Crystal & Symmetry & System & Functional & Remark & Result \\
\hline
ordered Sr$_{0.75}$Ca$_{0.25}$Se & #65 & electron transport & r2SCAN+SOC & - & thermopower at 900 K for a doping level of 1e+18 cm⁻³ -636 μV/K; thermopower at 900 K for a doping level of 1e+19 cm⁻³ -438 μV/K; thermopower at 900 K for a doping level of 1e+20 cm⁻³ -245 μV/K; thermopower at 900 K for a doping level of 1e+21 cm⁻³ -89 μV/K \\
HfAg$_{3}$F$_{8}$ & #221 & - & r²SCAN & - & unscreened plasma energy of the conduction electrons 0.88 eV; lowest plasmon energy ħω_pl 0.80 eV; extent of the optically clear region above the plasmon energy 2.09 eV; solar absorptivity of the opaque material 91 %; daylight transmittance of a 10 nm film 97 %; mean imaginary part of the interband dielectric function from 800 to 2500 nm 0.42 \\
Zn$_{2}$NiSr & #63 & - & r²SCAN & - & ρλ figure of merit along the worst transport axis 25.9 ×10⁻¹⁶ Ω m² \\
Ca$_{8}$AsP$_{3}$I$_{4}$ & #166 & antisite I on the As sublattice & r2SCAN+rVV10 with HSE06 band edges & further charges may be stable & unpaired electron number in the q = +2 state 0.00; unpaired electron number in the q = +1 state 1 \\
NiMgLaN$_{2}$ & #129 & - & PET-OMat, harmonic, on a structure that the potential relaxed and DFT didn't & - & wavenumber of the lowest-lying q = 0 optical phonon computed with an ML potential (negative for an unstable mode) 30 cm^-1; highest Γ-point phonon frequency without LO-TO splitting (machine-learning potential) 754 cm^-1; lowest phonon frequency at cell-doubling wavevectors from a machine-learning potential (negative if imaginary) 15 cm^-1; largest imaginary phonon frequency from a machine-learning potential (given as negative, 0 if none) 0 cm^-1; highest phonon frequency from a machine-learned interatomic potential 754 cm^-1; average vibrational frequency calculated with a machine-learned force field 292 cm^-1 \\
IrFeCuS$_{4}$ & #74 & - & r²SCAN & - & cell volume per atom 16.5 Å³/atom \\
Ga$_{2}$CuRu(110) surface & #123 & 8.8 Å film & HSE06 & - & density of states within about 0.2 eV of the Fermi energy 0.267 states/eV per atom \\
Fe$_{2}$La$_{2}$O$_{5}$S$_{2}$ & #12 & - & r²SCAN & - & m$_{e}$* 0.98 m_e \\
ZrIn$_{3}$Sc$_{3}$Se$_{8}$ & #166 & substitutional Sn on the In site, in the growth that favours it most & r2SCAN+rVV10 with HSE06 band edges & - & formation energy (charge +1, Fermi level at VBM) 1.15 eV; formation energy (charge 0, Fermi level at VBM) 1.44 eV; formation energy (charge -1, Fermi level at VBM) 2.02 eV \\
Ca$_{2}$ZnN$_{2}$(001)/potassium hexachlorostannate (100) interface & - & - & r2SCAN+rVV10 with HSE06 band edges & - & valence band offset E$_{v}$(Ca$_{2}$ZnN$_{2}$) − E$_{v}$(K$_{2}$SnCl$_{6}$) 3.07 eV; conduction band offset E$_{c}$(Ca$_{2}$ZnN$_{2}$) − E$_{c}$(K$_{2}$SnCl$_{6}$) 0.97 eV \\
Mo$_{4}$Ti$_{3}$C$_{7}$ & #146 & - & r²SCAN & - & calculated density 7.12 g/cm^3; E$_{compound}$ − E$_{competing}$ phases 149 meV atom⁻¹; cohesive energy (E$_{coh}$) 6.84 eV per atom; total DOS at the Fermi energy 0.43 per eV per atom \\
AlInCuLiTe$_{4}$ & #82 & +1% uniaxial strain along [110] & vdW-DF3-opt2 & - & calculated E$_{gap}$ 1.09 eV \\
C14H28CoN2O16P4 & P-1 & - & r2SCAN+rVV10 & - & magnitude of e²qQ/h at the Co site 105 MHz; highest ν$_{NQR}$(Co) 21.9 MHz \\
VSO$_{4}$F & #2 & - & r2SCAN+U & - & N$_{v}$ at 300 K 1e+20 per cm³; E(VB) − E(VB−1) in the spin channel of the valence-band maximum 0.09 eV; separation of the valence-band edges of the two spin channels 1.77 eV \\
HfPdSi & Pnma & - & r2SCAN+SOC & The undoped crystal's own electrons and holes change the coefficient by 10 μV/K or more up to 10²⁰ per cm³ at 300 K, up to 10²¹ at 600 K and up to 10²¹ at 900 K, and the second set's often at heavier doping and lower temperature too. Those values, of which some even have their sign reversed, hang on the overlap, and on giving electrons and holes the same relaxation time. HSE06 gives these bands no gap & undoped Seebeck coefficient α at 300 K (scattering rate ∝ DOS) -18 μV/K; undoped Seebeck coefficient α at 600 K (scattering rate ∝ DOS) -28 μV/K; undoped Seebeck coefficient α at 900 K (scattering rate ∝ DOS) -26 μV/K \\
NiSr$_{2}$O$_{2}$Cl$_{2}$ & #139 & spins ferromagnetic & HSE06 & doubtful: the run may have ended in a false, metastable or unconverged electronic or spin state & total magnetic moment per atom 0.00 μB/atom \\
CrLi$_{2}$NaF$_{6}$ & #148 & - & HSE06 & doubtful: it includes the strain energy of another functional's geometry & formation energy per atom -3.05 eV per atom \\
Ga$_{3}$Zn$_{9}$W$_{2}$ & #164 & - & r²SCAN & - & mean imaginary part of the interband dielectric function from 800 to 2500 nm 12 \\
Sc3Ti5N8 & R-3m & (0001) surface, ending in 4 N over 4 Ti & r²SCAN & - & vacuum work function 7.10 eV \\
Rb2Na2HgAs2 & R-3m & - & r2SCAN+rVV10 shifted to the HSE06 gap & - & calculated absorption threshold measured from the band-gap energy 0.59 eV; direct absorption onset at α = 10 μm⁻¹ 2.54 eV; maximum theoretical PV efficiency for a 0.5-micrometer-thick absorber (direct absorption only) 19.5 % \\
GaAu$_{6}$Ge & #2 & - & r²SCAN & - & calculated E$_{gap}$ 0.00 eV \\
MnTiO$_{4}$ & #119 & - & r²SCAN & - & largest on-site spin moment 2.828 μB \\
Cd$_{2}$Cs$_{2}$O$_{3}$ & #14 & - & r²SCAN & - & principal component of the electric field gradient at the cesium site -13.3 ×10²¹ V/m²; Cs-site field-gradient asymmetry parameter 0.95; magnitude of e²qQ/h at the Cs site 1.10 MHz; highest ν$_{NQR}$(Cs) 0.214 MHz; principal component of the electric field gradient at the cadmium site 8.28 ×10²¹ V/m²; Cd-site field-gradient asymmetry parameter 0.27 \\
Cd5TeS4 & I-4m2 & Te on S's site, site 4f at 0 0.5 0.64, in the growth that favours it most & r2SCAN+rVV10 with HSE06 band edges & - & formation energy (charge 0, Fermi level at VBM) 0.11 eV \\
Ni$_{5}$Sr$_{6}$O$_{15}$ & #155 & neutral missing Sr atom, site 9e at 0.66 0 0.5, Sr-rich & r2SCAN+U & - & ΔM$_{net}$ -2 μB \\
K2CuVCl6 & C2 & - & r2SCAN+U+rVV10 & - & μ_0M_s 0.10 T \\
Zn$_{4}$RuNb & #216 & - & r²SCAN & - & unscreened plasma energy of the conduction electrons 2.83 eV; lowest plasmon energy ħω_pl 17.19 eV; solar absorptivity of the opaque material 44 %; daylight transmittance of a 10 nm film 14 %; mean imaginary part of the interband dielectric function from 800 to 2500 nm 26 \\
amorphous gallium-oxygen (40 at.% Ga and 60 at.% O) & - & substitutional P on the Ga site & HSE06 & this method failed its lab check; a learned potential made the glass; only 2 of 6 sites gave a value & CTL standard deviation across sites, (+2/+1), relative to E$_{VBM}$ 0.30 eV; CTL standard deviation across sites, (+1/0), relative to E$_{VBM}$ 0.00 eV \\
C6H13HgNO2Se & P21 & - & r2SCAN+rVV10 & - & principal component of the electric field gradient at the nitrogen site 3.79 ×10²¹ V/m²; N-site field-gradient asymmetry parameter 0.85; magnitude of e²qQ/h at the N site 1.87 MHz; highest ν$_{NQR}$(N) 1.80 MHz; principal component of the electric field gradient at the selenium site -60.4 ×10²¹ V/m²; Se-site field-gradient asymmetry parameter 0.47 \\
SnPt$_{2}$MgBa & #119 & - & r²SCAN & - & N(E$_{F}$) including spin-orbit coupling 0.50 per eV per atom \\
Fe$_{2}$CuSr$_{3}$O$_{8}$ & #25 & at 300 K & r2SCAN+U & - & size of cubic forces relative to harmonic forces in per cent for classical thermal motion 19; percentage share of four-phonon interactions in the scattering of heat-conducting phonons 18; Wigner coherence term as a percentage of total κ$_{L}$ 27 \\
In$_{2}$S$_{3}$ (indium sulphide) & #169 & at 300 K & r2SCAN+rVV10 & - & κ$_{L}$ 2.1 W m-1 K-1; lattice contribution to thermal conductivity in the isotopically pure limit 2.1 W m-1 K-1; polycrystalline lattice thermal conductivity (100 nm grain size) 1.2 W m-1 K-1; lattice thermal diffusivity 1.4 mm²/s; C$_{V}$ 1.47 MJ/(m³ K); heat-capacity-weighted anharmonic phonon linewidth as a percentage of frequency 2.1 \\